Calculated properties

LuGeNO<sub>2</sub> (Imma, #74); MACE-MPA-0+D3(BJ) (machine-learned potential); volume: 10.4 A^3/atom
orthoferrite SmFeO<sub>3</sub>; r2SCAN+U; effective mass of holes in the b direction: 1.8 m₀; m*<sub>h</sub>,a: 1.9 m₀; m<sub>h</sub>* (∥ c): 2.0 m₀
Fr<sub>3</sub>NaPt<sub>2</sub>Sb<sub>4</sub> (Amm2, #38); r2SCAN+rVV10; volume: 37.4 A^3/atom
SrGaGeH (P3m1, #156); r2SCAN meta-GGA; E<sub>nonpolar</sub> − E<sub>polar</sub>: 78.4 meV atom⁻¹
FrLiPo (P4/nmm, #129); r2SCAN+rVV10 shifted to the HSE06 gap; refractive index extrapolated to infinite wavelength: 2.33; high-frequency dielectric constant ε<sub>∞</sub>: 5.44; n(589 nm): 2.65; long-wavelength Δn: 0.031; double refraction for 589 nm light: 0.076; direct absorption onset at α = 1 μm⁻¹: 2.02 eV
Ba<sub>2</sub>Sc<sub>2</sub>O<sub>5</sub> (Ima2, #46); PBE0; volume: 16.2 A^3/atom
Fe<sub>3</sub>O<sub>4</sub> (Imma, #74); r2SCAN+U; formation energy relative to the convex hull: 0.0 meV atom⁻¹; mass per unit volume: 5.11 g/cm³; vs measured: Fe3O4 (Fd-3m): density 5.2 g/cm³ (293 K)
BaSrS<sub>2</sub> (R3m, #160); r2SCAN + SOC; spin splitting of the valence band: 0.00 meV; SOC-induced conduction-band spin splitting: 0.00 meV